Calculated properties

compound & symmetry & method & calculated E_g [eV] \\
\hline
PuMgI₆ & No. 162 & HSE & 1.1 \\